First-principles data

ZrN(100) [Fm-3m] covered by LaOF(001) [P4/nmm] was studied in r2SCAN+rVV10 (remark: this method missed its lab check), where its optical dielectric constant of the film along the surface normal equals 3.15.
Within r2SCAN+rVV10, P-3m1 Mg(OH)2(0001) on P42/mnm RuO2(101) (remark: this method missed its lab check) is found to have an optical dielectric constant of the film along the surface normal of 2.56.